| crystal | space group | case | functional | result |
|---|---|---|---|---|
| Ni$_{2}$FeP$_{2}$ | P-4m2, tetragonal | - | PBEsol, harmonic | ratio of upper to lower edge frequency of the lowest phonon band gap (PBEsol, 1 if no gap) 1.24; ZPE (PBEsol) 48.7 meV/atom; vibrational entropy at 298 K (PBEsol) 120.0 J/(mol K); vibrational heat capacity at 298 K from PBEsol harmonic phonon calculations 107.5 J/(mol K) |
| Th$_{2}$BiN$_{2}$ | I4/mmm, tetragonal | element: Bi | PBEsol, harmonic | ratio of upper to lower edge frequency of the lowest phonon band gap (PBEsol, 1 if no gap) 1.78; ZPE (PBEsol) 45.8 meV/atom; vibrational entropy at 298 K (PBEsol) 165.5 J/(mol K); vibrational heat capacity at 298 K from PBEsol harmonic phonon calculations 106.0 J/(mol K); phonon band centre of the Bi sublattice (DFT-PBEsol) 52 cm⁻¹; single-axis r.m.s. vibration amplitude of bismuth at 298 K calculated with the PBEsol functional 0.147 Å |
| MoUB$_{4}$ | P6/mmm, hexagonal | - | PBEsol, harmonic | ratio of upper to lower edge frequency of the lowest phonon band gap (PBEsol, 1 if no gap) 1.72; ZPE (PBEsol) 86.2 meV/atom; vibrational entropy at 298 K (PBEsol) 93.6 J/(mol K) |
| CeCs$_{2}$Br$_{6}$ | Fm-3m, cubic | element: Cs | PBEsol, harmonic | ratio of upper to lower edge frequency of the lowest phonon band gap (PBEsol, 1 if no gap) 1.2; ZPE (PBEsol) 14.3 meV/atom; vibrational entropy at 298 K (PBEsol) 506.7 J/(mol K); vibrational heat capacity at 298 K from PBEsol harmonic phonon calculations 220.5 J/(mol K); phonon band centre of the Cs sublattice (DFT-PBEsol) 38 cm⁻¹; single-axis r.m.s. vibration amplitude of cesium at 298 K calculated with the PBEsol functional 0.229 Å |
| HfGe2 | Cmcm | element: Ge | PBEsol, harmonic | ratio of upper to lower edge frequency of the lowest phonon band gap (PBEsol, 1 if no gap) 1; ZPE (PBEsol) 28.7 meV/atom; vibrational entropy at 298 K (PBEsol) 103.5 J/(mol K); vibrational heat capacity at 298 K from PBEsol harmonic phonon calculations 71.1 J/(mol K); phonon band centre of the Ge sublattice (DFT-PBEsol) 171 cm⁻¹; single-axis r.m.s. vibration amplitude of germanium at 298 K calculated with the PBEsol functional 0.074 Å |
| ZnRh$_{3}$La$_{2}$ | R-3m, rhombohedral | - | PBEsol, harmonic | ratio of upper to lower edge frequency of the lowest phonon band gap (PBEsol, 1 if no gap) 1.1; ZPE (PBEsol) 22.9 meV/atom; vibrational entropy at 298 K (PBEsol) 245.4 J/(mol K) |
| TiMgH$_{4}$ | R-3m, rhombohedral | - | PBEsol, harmonic | ratio of upper to lower edge frequency of the lowest phonon band gap (PBEsol, 1 if no gap) 2.08; ZPE (PBEsol) 154.6 meV/atom; vibrational entropy at 298 K (PBEsol) 55.2 J/(mol K); vibrational heat capacity at 298 K from PBEsol harmonic phonon calculations 60.0 J/(mol K) |
| Pt$_{2}$ThB$_{2}$C | I4/mmm, tetragonal | - | PBEsol, harmonic | ratio of upper to lower edge frequency of the lowest phonon band gap (PBEsol, 1 if no gap) 1.48; ZPE (PBEsol) 60.9 meV/atom; vibrational entropy at 298 K (PBEsol) 156.0 J/(mol K) |